Computed values

r2SCAN+rVV10 with dielectric-dependent hybrid r2SCAN band edges gives ZnSnP2(110) deposited on CuInSe2(110) (remark: not checked against measurements) a ΔE_v (film relative to the substrate) of -0.10 eV and a ΔE_c (film relative to the substrate) of 0.90 eV. r2SCAN meta-GGA gives Sc5Co (C2/m) a stiffness coefficient c46 of -7.7 GPa. HSE06 with spin–orbit coupling predicts that the Zn0.6875Cd0.3125S0.75Se0.25/GaAs1−xSbx (x = 0.1875) heterojunction, (110) orientation, at the in-plane lattice constant of GaAs has a ΔE_v (first layer relative to the second layer) of -1.622 eV, a theoretical bandgap of the first layer of 2.415 eV and a theoretical bandgap of the second layer of 1.042 eV. r2SCAN meta-GGA gives Ga2MoO6 (P4_2/mnm) a bulk elastic modulus of 220 GPa. r2SCAN meta-GGA predicts that LaYPt4In2 (P-6m2) has an electron occupation of the 5d subshell per lanthanum atom of 2.1, a barycentre of the filled part of the La 5d band referenced to the Fermi energy of -2.72 eV, an electron occupation of the 4f subshell per lanthanum atom of 0.2, a barycentre of the filled part of the La 4f band referenced to the Fermi energy of -2.36 eV, an electron occupation of the 4d subshell per yttrium atom of 2.0 and a barycentre of the filled part of the Y 4d band referenced to the Fermi energy of -2.95 eV. r2SCAN meta-GGA predicts that Gd6WO12 (R-3) has a volume per atom of 14.1 Å³ per atom. r2SCAN meta-GGA gives Rb2TaNbO6 (Imm2) a wavenumber of the lowest-lying optical phonon at the Brillouin zone centre (negative if imaginary) of 65.64 1/cm, a mean high-frequency relative permittivity of 4.737 and a static refractive index n(0) averaged over directions of 2.176. WC predicts that the (101) surface of CaRhSb2 (P4/nmm) (7.9 Å film) (remark: doubtful) has an average DOS within approximately ±0.2 eV of the Fermi level of 0.262 states/eV per atom. r2SCAN meta-GGA predicts that BaCuAlAs2 (I-4m2) has a volume per atom of 22.1 Å³ per atom. r2SCAN meta-GGA gives Sr2PtGa4Ge3 (P-4m2) a real permittivity ε′ at 633 nm of -1.8 and an imaginary relative permittivity (2nk) at 633 nm of 25. r2SCAN meta-GGA predicts that Sc2ZrNi9 (P6_3/mmc) has an average Bader volume of Sc of 10.4 Å³, an average Bader volume of Zr of 14.0 Å³ and an average Bader volume of Ni of 13.3 Å³. r2SCAN+rVV10 gives AuSn2As3 (Cc) a barycentre of the filled part of the As 4s band referenced to the Fermi energy of -11.57 eV, an electron occupation of the 4p subshell per arsenic atom of 3.6 and a barycentre of the filled part of the As 4p band referenced to the Fermi energy of -3.77 eV. r2SCAN meta-GGA gives Ca2AgZn3 (Fmmm) a calcium 3d density of states at the Fermi energy per eV per calcium atom of 0.51, a silver 4d density of states at the Fermi energy per eV per silver atom of 0.027 and a zinc 3d density of states at the Fermi energy per eV per zinc atom of 0.005. r2SCAN+rVV10 with HSE06 band edges gives MgWO4(11-1) deposited on monoclinic ZrO2(11-1) a ΔE_v (film relative to the substrate) of -0.880 eV and a ΔE_c (film relative to the substrate) of -1.27 eV. r2SCAN meta-GGA predicts that Nb4Pt (C2/m) has an optical absorption per unit volume of a small spherical particle in water between 400 and 700 nm of 11 μm²/μm³ and an optical absorption per unit volume of a small spherical particle in water between 700 and 1350 nm of 2.9 μm²/μm³. r2SCAN+rVV10 gives Y6Rh2Te3S (C2/m) an imaginary part of the interband dielectric function at 0.5 eV of 37, an imaginary part of the interband dielectric function at 0.75 eV of 28, an imaginary part of the interband dielectric function at 1 eV of 15, an imaginary part of the interband dielectric function at 1.25 eV of 6.7, an imaginary part of the interband dielectric function at 1.5 eV of 2.6 and an imaginary part of the interband dielectric function at 2 eV of 5.3.